r²SCAN+D4 run on ThPI (space group Pmmn) finished: cell volume V = 230.9 Å³, number of formula units Z = 2, volume per atom = 38.49 Å³
DFT-PBEsol run on TaCo3 (space group R-3m) finished: unit cell volume (hexagonal axes) = 415.8 Å³, number of formula units Z = 9
PET-MAD-S 1.6 (machine-learned potential) run on Ga2Al2As3Sb (space group Amm2) finished: volume of the conventional unit cell = 390.6 Å³, number of formula units Z = 2, volume per atom = 24.41 Å³
DFT (r2SCAN) run on CuAsF₇ (space group Imma) finished: volume of the unit cell = 503.6 Å³, number of formula units Z = 4
PBEsol+D3(BJ) run on Sb₂Ga₂O₄SeS (space group I4mm) finished: unit-cell volume = 313.2 Å³, number of atoms in the cell = 20, volume per atom = 15.66 Å³
DFT-PBEsol run on Cr2Se3 (space group R-3) finished: volume of the conventional unit cell (hexagonal axes) = 551.9 Å³, number of atoms in the cell = 30
EAM (force field) run on W₃Ta₂ (space group C2/m) finished: unit-cell volume = 166.0 Å³, number of atoms in the cell = 10, volume per atom = 16.60 Å³
SG4 run on La₂NOCl (space group P3m1) finished: unit cell volume (Z = 1) = 101.3 Å³, volume per atom = 20.26 Å³